DFT results

Calculations on Ba3CaNp2O9 (space group #5) with r2SCAN+U yield a modulus of the Np atomic spin moment with SO coupling of 1.63 μ_B.
With DFT-r2SCAN, we obtain for Fe5Rh2Pt5 (space group #12) a theoretical bandgap energy of 0.00 eV.
With SOGGA11, we obtain for Hg3ZnS4 (space group Amm2) an enthalpy of formation of -0.27 eV atom⁻¹.
With r2SCAN+rVV10, we obtain for TlPbInBr6 (space group #163) a m* of holes parallel to the (001) plane of 1.2 m₀ and a c-axis hole mass mh,c of 1.3 m₀.
Calculations on hydrogen in an interstitial position in ordered CuGaSe0.5S1.5 (space group #5) with r2SCAN with HSE06 band edges (remark: further charges may be stable) yield a zero-phonon line for hole capture in charge state -1 of 1.07 eV, an E_rel (h⁺ capture at q = -1) of 0.39 eV, a classical activation barrier to radiationless hole capture at a centre of charge -1 of 0.29 eV and a luminescence band maximum for radiative capture of a hole by the defect with charge -1 of 0.67 eV.
With r2SCAN+rVV10, we obtain for Ba4SbOTe (space group #63) an unsigned quadrupole coupling constant (QCC) of O of 1.98 MHz, a frequency of the uppermost O NQR line of 0.593 MHz, an EFG tensor eigenvalue Vzz for Te of 3.58 ×10²¹ V/m² and a η of the EFG at Te of 0.62.
Calculations on C10H12O2S4W (space group P-1) with r2SCAN+rVV10 shifted to the HSE06 gap yield a theoretical absorption onset relative to the band gap of 0.00 eV, an energy at which direct absorption first reaches 10 per micrometre of 1.97 eV and a photovoltaic efficiency limit of a 0.5 μm film from direct optical transitions of 23.4 %.
Calculations on LaPd6Au (space group #123) with DFT-r2SCAN (remark: metallic, and in good metals electrons carry most of the heat) yield a Pugh's ratio B/G of 3.87, a longitudinal speed of sound of 3.98 km s⁻¹, a sound velocity vT (shear mode) of 1.74 km s⁻¹, a mean sound speed of 1.97 km s⁻¹, a Debye temperature of 228 K and a κ_min of 0.63 W/mK.
Calculations on Lu2(SO4)3 (space group #167) with DFT-r2SCAN yield an energy above hull (E_hull) of 0.0 meV atom⁻¹, an energy of cohesion of 5.33 eV atom⁻¹ and a ρ_calc of 3.81 g/cc.
With DFT-r2SCAN, we obtain for Sc6ZnP2S3 (space group #12) a L* (CIELAB colour) of 66, a CIE 1976 a* coordinate of 6, a b* coordinate in CIELAB colour space of 6 and a CIE 1976 a,b chroma of 8.
With r2SCAN+U, we obtain for CoFe(PO4)2 (space group #1) a C11 of 169 GPa, a C12 of 118 GPa, a C13 of 111 GPa, a C22 of 196 GPa, a C23 of 115 GPa and a C33 of 222 GPa.
Calculations on MnCoHfSi2 (space group #119) with SOGGA yield an enthalpy of formation of -0.72 eV atom⁻¹.